Q: What does r2SCAN give for Sr3VSb3 in Cmce?
A: The volume of the conventional unit cell (56 atoms) is 1994 Å³.

Task: estimate the r2SCAN result for Sc2CuZn in P4/mmm.
Answer: volume of the conventional unit cell 70.88 Å³ and number of atoms in the cell 4